tetragonal ordered ZrIn₀.₅Al₀.₁₂₅Ga₀.₃₇₅ (I4/mmm, #139)
functional: PBEsol
calculated band gap E_g: 0.0 eV

hexagonal Nb₂BSb (P6₃/mmc, #194), cell parameters taken from Nb₂BAs
functional: HSE06
calculated band gap E_g: 0.0 eV

monoclinic ordered MgZn₂Sb₁.₅As₀.₅ (Cm, #8)
functional: HSE06
calculated band gap E_g: 0.0 eV

tetragonal CdSnAs₂ (P-4m2, #115)
functional: HSE06
calculated band gap E_g: 0.0 eV
experiment: CdSnAs2 (chalcopyrite, I-42d): band gap 0.26 eV (298 K)

monoclinic Y₃InTe (P2₁/m, #11)
functional: r²SCAN+rVV10
calculated band gap E_g: 0.0 eV

monoclinic FeOF (P2₁/c, #14)
functional: HSE06
calculated band gap E_g: 3.7 eV

orthorhombic CrCmS₃ (Pnma, #62)
functional: HSE06
calculated band gap E_g: 1.2 eV

orthorhombic Sc₃Te₂ (Pnma, #62)
functional: HSE06
calculated band gap E_g: 0.0 eV

Al2SSeTe (Cm), on the lattice of Ga2SSeTe
functional: vdW-DF2
calculated band gap E_g: 1.0 eV

Ni₀.₉₃₈Cu₀.₀₆₂O (Fm-3m, #225), random mixed crystal
functional: HSE06
calculated band gap E_g: 3.0 eV

cubic TaPtCoZn (F-43m, #216)
functional: HSE06
remark: not the ground state
calculated band gap E_g: 0.0 eV

monoclinic Ni₄Pd₅Pt₂ (C2/m, #12)
functional: HSE06
calculated band gap E_g: 0.0 eV

orthorhombic Rb₅Au₃O₂ (Pbam, #55)
functional: HSE06
calculated band gap E_g: 2.0 eV

CuAlCl5 (C2/c)
functional: HSE06
calculated band gap E_g: 2.4 eV

orthorhombic MoPd₅Pt₂ (Pbam, #55)
functional: r2SCAN
calculated band gap E_g: 0.0 eV

orthorhombic CsHoZnSe₃ (Cmcm, #63)
functional: r²SCAN+rVV10
remark: 4f levels left out
calculated band gap E_g: 2.5 eV

C13H10N4O (P-1)
functional: HSE06
calculated band gap E_g: 4.0 eV

cubic Rb₂MnSnBr₆ (Fm-3m, #225)
functional: HSE06
calculated band gap E_g: 2.7 eV

monoclinic Na₂ZnPt₂O₆ (C2/m, #12)
functional: r2SCAN
calculated band gap E_g: 2.4 eV

tetragonal ZrGaSe (P4/nmm, #129)
functional: rev-vdW-DF2
calculated band gap E_g: 0.0 eV

orthorhombic HfZrAuCu (Cmm2, #35)
functional: PBEsol
remark: doubtful: it relaxed to a cell whose proportions differ from the given one's by over 8%
calculated band gap E_g: 0.0 eV

Fe2SiO4 (Pnma)
functional: BEEF-vdW
calculated band gap E_g: 0.0 eV

Cu₂CdSnTe₃S (I-42m, #121), random mixed crystal
functional: HSE06
calculated band gap E_g: 0.7 eV

cubic Ni₂PdSn (Fm-3m, #225)
functional: HSE06
calculated band gap E_g: 0.0 eV

monoclinic NaTcH₂Cl₈ (C2/m, #12)
functional: HSE06
calculated band gap E_g: 0.6 eV

wolframite InTaO₄ (P2/c, #13)
functional: B3PW91
calculated band gap E_g: 5.5 eV

GaVO4 (Cmcm)
functional: DD-PBE0
calculated band gap E_g: 5.4 eV

monoclinic BeIn₁₅As₁₅Te (Cm, #8)
functional: HSEsol
calculated band gap E_g: 0.6 eV

hexagonal Ag₃In (P6₃/mmc, #194)
functional: LDA
calculated band gap E_g: 0.0 eV

rock-salt AgBr (Fm-3m), on the r2SCAN structure
functional: r²SCAN with spin-orbit coupling
calculated band gap E_g: 1.2 eV
experiment: band gap 2.68 eV (indirect)

rhombohedral SbAsN₆ (R3, #146), uniaxially strained by +0.5% along [11-20]
functional: HSE06
calculated band gap E_g: 1.7 eV

PbSn2HgSe4 (Imma), Imma order with 62% unlike pairs
functional: HSEsol
calculated band gap E_g: 0.0 eV